amorphous N₅₀Ta₃₆Si₁₄ was studied in r2SCAN meta-GGA (remark: a learned potential made the glass), where its vibrational entropy at 300 K equals 2.45 k_B per atom and its zero-point energy equals 70.7 meV/atom.

amorphous Sb₁₇Se₇₃S₁₀ was studied in r²SCAN+rVV10 (remark: a learned potential made the glass), where its vibrational entropy at 300 K equals 5.26 k_B per atom and its zero-point energy equals 24.6 meV/atom.

Within r²SCAN+rVV10, amorphous 71SiO₂-19.4K₂O-9.7Na₂O (mol%) (remark: a learned potential made the glass) is found to have a vibrational entropy at 300 K of 2.36 k_B per atom and a zero-point energy of 84.7 meV/atom.

Within r2SCAN meta-GGA, amorphous Fe₇₄P₂₁Ga₅ (remark: a learned potential made the glass) is found to have a vibrational entropy at 300 K of 3.45 k_B per atom and a zero-point energy of 39.7 meV/atom.

amorphous Si₀.₆₈Mg₀.₃₂O₀.₈₄N₀.₅₆ was studied in r²SCAN+rVV10 (remark: a learned potential made the glass), where its vibrational entropy at 300 K equals 1.58 k_B per atom and its zero-point energy equals 98.8 meV/atom.

Within r²SCAN+rVV10, amorphous Si58Mg42 oxynitride with 26% N (remark: a learned potential made the glass) is found to have a vibrational entropy at 300 K of 1.66 k_B per atom and a zero-point energy of 95.0 meV/atom.

Within r²SCAN+rVV10, amorphous Si₀.₅₇B₀.₃₃Al₀.₁O₁.₃₈₈N₀.₂₆₄ (remark: a learned potential made the glass; the cells have voids) is found to have a vibrational entropy at 300 K of 1.56 k_B per atom and a zero-point energy of 113 meV/atom.

amorphous Fe₆₉Zr₁₃Ni₁₁B₇ was studied in r2SCAN meta-GGA (remark: a learned potential made the glass), where its vibrational entropy at 300 K equals 3.56 k_B per atom and its zero-point energy equals 38.0 meV/atom.

amorphous Ta₆₂Si₂₃B₈Ni₇ was studied in r2SCAN meta-GGA (remark: a learned potential made the glass), where its vibrational entropy at 300 K equals 3.78 k_B per atom and its zero-point energy equals 39.3 meV/atom.

amorphous Ni₅₅Ta₂₀Si₁₅Al₁₀ was studied in r2SCAN meta-GGA (remark: a learned potential made the glass), where its vibrational entropy at 300 K equals 3.57 k_B per atom and its zero-point energy equals 38.9 meV/atom.

amorphous 50.3ZrO₂-27.2SiO₂-17.8HfO₂-4.7La₂O₃ (mol%) was studied in r²SCAN+rVV10 (remark: a learned potential made the glass), where its vibrational entropy at 300 K equals 2.20 k_B per atom and its zero-point energy equals 76.2 meV/atom.

Within r²SCAN+rVV10, amorphous Al₀.₈Si₀.₁₂B₀.₀₈O₁.₀₀₃N₀.₃₇₁ (remark: a learned potential made the glass) is found to have a vibrational entropy at 300 K of 1.49 k_B per atom and a zero-point energy of 97.4 meV/atom.

Within r²SCAN+rVV10, amorphous 65HfO₂-35BaO (mol%) (remark: a learned potential made the glass) is found to have a vibrational entropy at 300 K of 2.91 k_B per atom and a zero-point energy of 59.0 meV/atom.

Within r²SCAN+rVV10, amorphous Sb9As7Se84 (remark: a learned potential made the glass) is found to have a vibrational entropy at 300 K of 5.36 k_B per atom and a zero-point energy of 23.8 meV/atom.

Within r²SCAN+rVV10, amorphous Bi66Pb34 oxide (remark: a learned potential made the glass; the cells have voids) is found to have a vibrational entropy at 300 K of 3.86 k_B per atom and a zero-point energy of 45.4 meV/atom.

amorphous 68.1La₂O₃-31.9SiO₂ (mol%) was studied in r²SCAN+rVV10 (remark: a learned potential made the glass), where its vibrational entropy at 300 K equals 2.92 k_B per atom and its zero-point energy equals 59.6 meV/atom.

Within r²SCAN+rVV10, amorphous 81.8La₂O₃-18.2ZrO₂ (mol%) (remark: a learned potential made the glass) is found to have a vibrational entropy at 300 K of 3.19 k_B per atom and a zero-point energy of 48.7 meV/atom.

amorphous 41.8Nb₂O₅-25.5TiO₂-18.4BaO-14.2SiO₂ (mol%) was studied in r²SCAN+rVV10 (remark: a learned potential made the glass), where its vibrational entropy at 300 K equals 2.38 k_B per atom and its zero-point energy equals 73.1 meV/atom.

amorphous Co₃₅Fe₂₇B₂₄Si₁₄ was studied in r2SCAN meta-GGA (remark: a learned potential made the glass), where its vibrational entropy at 300 K equals 2.73 k_B per atom and its zero-point energy equals 55.3 meV/atom.

amorphous Si₅₉N₃₆H₅ (2.569 g/cm3) was studied in r²SCAN+rVV10 (remark: a learned potential made the glass), where its vibrational entropy at 300 K equals 1.61 k_B per atom and its zero-point energy equals 97.2 meV/atom.

amorphous Hf57Ti23Mg20 oxide was studied in r²SCAN+rVV10 (remark: a learned potential made the glass), where its vibrational entropy at 300 K equals 2.29 k_B per atom and its zero-point energy equals 70.3 meV/atom.

amorphous 50.9Ta₂O₅-27.7Ga₂O₃-21.4HfO₂ (mol%) was studied in r²SCAN+rVV10 (remark: a learned potential made the glass), where its vibrational entropy at 300 K equals 2.42 k_B per atom and its zero-point energy equals 71.4 meV/atom.

amorphous 57SnO₂-26.6In₂O₃-16.5ZnO (mol%) was studied in r²SCAN+rVV10 (remark: a learned potential made the glass), where its vibrational entropy at 300 K equals 2.56 k_B per atom and its zero-point energy equals 63.9 meV/atom.

amorphous 76.2TiO₂-10.5Nb₂O₅-13.3HfO₂ (mol%) was studied in r²SCAN+rVV10 (remark: a learned potential made the glass), where its vibrational entropy at 300 K equals 2.14 k_B per atom and its zero-point energy equals 73.6 meV/atom.